Simulation summary

Calculations on Mg2CdZnO4 (R-3m, #166) with N12 yield a cell volume (hexagonal axes) of 243.6 Å³ and a number of atoms in the cell of 24.